beta-InSe (0001) surface, top layer Se, then In | r²SCAN+rVV10 | cleavage energy per unit area 15.9 meV/Å² | tensile surface stress τ averaged over in-plane directions 0.1 N/m